Calculated properties

We ran the Boltzmann equation for a metal (r2SCAN, scaled by Ziman's formula, with PBEsol's spin-orbit correction) on TiV4W in F-43m and found that its phonon-limited resistivity at 77 K by Ziman's formula in r2SCAN, with any correction for spin-orbit coupling is 17.27 μΩ cm.